Simulation summary

We ran r2SCAN+rVV10 on monoclinic C₁₁H₁₀ClNO₃ in No. 4 and found that its mean Bader charge (C) is 0.32 e, its mean Bader charge (H) is 0.18 e, its mean Bader charge (O) is -1.25 e, its mean Bader charge (N) is -1.35 e and its mean Bader charge (Cl) is -0.25 e.

We ran DFT-r2SCAN on monoclinic LiAlAs₂O₇ in No. 5 and found that its electron density of states mass is 0.48 m_e, its effective density of conduction states at 300 K is 8.3e+18 per cm³, its distance to the next conduction band is 2.86 eV, its hole mass is 3.2 m_e, its hole density of states mass is 5.3 m_e and its effective density of valence states at 300 K is 3.1e+20 per cm³.